Fe3N (P6322)
functional: r2SCAN
wavenumber of the lowest-lying optical phonon at the Brillouin zone centre (negative if imaginary): 82.13 cm^-1

UBaLiTe3 (Cmcm)
functional: r²SCAN+rVV10
number of 5p electrons per barium atom in filled states: 6.0
centroid of the occupied Ba 5p PDOS (EF = 0): -14.34 eV
number of 6d electrons per uranium atom in filled states: 2.1
number of 5f electrons per uranium atom in filled states: 3.2
centroid of the occupied U 5f PDOS (EF = 0): -0.36 eV
number of 5s electrons per tellurium atom in filled states: 1.7

AgHg2AlTe4 (I-42m), (110) surface
functional: r²SCAN+rVV10
surface energy σ: 0.35 J/m^2

Ba2AlNbO6 (Fm-3m)
functional: r2SCAN
maximum phonon frequency: 761 cm^-1
first moment of the normalized phonon density of states: 335 cm^-1
equivalent Debye temperature for the first phonon frequency moment: 642 K
largest phonon DOS gap: 68 cm^-1
vibrational zero-point energy: 62.2 meV/atom
specific heat at constant volume at 298 K: 0.402 J/g·K